orthorhombic LaGaO$_{3}$ (Pnma, No. 62) | HSE06 | unit cell volume (20 atoms): 236.0 Å³
Ti$_{4}$Zn$_{5}$Ga$_{2}$ (P2/m, No. 10) | r2SCAN | unit cell volume (Z = 1): 169.7 Å³